- MgI₂ (magnesium iodide) (R3̄m), ultrathin sheet, 1 layer thick: rVV10 conduction-band effective mass 0.41 m_0
- Na2SrMnV2O8 (P21/c): r²SCAN+U conduction-band effective mass 9.60 m_0
- VO₂F (vanadium dioxyfluoride) (P3₁): r2SCAN conduction-band effective mass 4.90 m_0
- SrHOF (P6₃mc): LDA (remark: doubtful: it relaxed to a cell whose proportions differ from the given one's by over 8%) conduction-band effective mass 0.47 m_0
- Li₂Mg₂AlGaO₆ (C2): PBEsol conduction-band effective mass 0.38 m_0
- Cs₂CaP₄O₁₂ (I4̄): r2SCAN conduction-band effective mass 0.54 m_0
- Ag₃NbS₂Se₂ (Cmm2): r2SCAN (remark: doubtful) conduction-band effective mass 1.26 m_0
- SrThS₃ (Pnma): r²SCAN+rVV10 conduction-band effective mass 1.20 m_0
- GaP₂O₆F (C2/c): r2SCAN conduction-band effective mass 0.60 m_0
- K₂Sc₂ZrSe₆ (C2/m): r²SCAN+rVV10 conduction-band effective mass 0.75 m_0
- Cu2InGaSe4 (I-4): r2SCAN conduction-band effective mass 0.07 m_0
- Na₂FeSnO₄ (P2/m): r²SCAN+U conduction-band effective mass 0.43 m_0
- BiCoSeO₆ (P3̄1c): r²SCAN+U conduction-band effective mass 0.98 m_0
- FrAuBr₃ (I4/mmm): r²SCAN+rVV10 conduction-band effective mass 0.21 m_0
- C₇H₇BrSe (Pna2₁): r²SCAN+rVV10 conduction-band effective mass 3.70 m_0
- RbTmHgTe₃ (Cmcm): r²SCAN+rVV10 conduction-band effective mass 0.35 m_0
- Tl2SnPbSe3 (Cm): HSE06 conduction-band effective mass 0.18 m_0
- Li₂SnGeS₄ (Cm), -1% biaxial strain parallel to (100): HSE06 conduction-band effective mass 0.45 m_0
- TbTaO₄ (terbium tantalate) (C2/c): r2SCAN conduction-band effective mass 1.50 m_0
- CsZnP (P6̄m2): r2SCAN (remark: doubtful) conduction-band effective mass 0.22 m_0
- K₃LiPu₂O₆ (C2/m): r2SCAN conduction-band effective mass 13.00 m_0
- BeO (beryllium oxide) (P4₂/mnm): PBEsol conduction-band effective mass 0.58 m_0
- MgHg₂Zn₂Te₅ (C222₁): AK13 conduction-band effective mass 0.16 m_0
- Ba₄HfAs₄ (P4₂/nmc): r²SCAN+rVV10 conduction-band effective mass 0.67 m_0